- Al2Ga2TeSe2S [Pm]: rev-vdW-DF2 (remark: doubtful: it includes the strain energy of another functional's geometry) energy of mixing from Ga4TeSe2S and Al4TeSe2S in the Pm structure -27.48 meV/atom